First-principles data

Crystal	Functional	Valence offset (film less substrate) [eV]	Conduction offset (film less substrate) [eV]
cubic CuI (100) on CdP2 (100)	r2SCAN+rVV10 with HSE06 band edges	0.166	0.604
InSbS3 (001) on CdZnTe2 (100) [zincblende (110)]	r2SCAN+rVV10 with HSE06 band edges	-1.27	-0.64
CdZnTe2 (001) [zincblende (100)] on Cu2O (110)	r2SCAN+rVV10 with HSE06 band edges	0.06	-0.36
SnSb2Te4 (0001) on Li2Se (111)	r2SCAN+rVV10 with HSE06 band edges	0.63	-2.83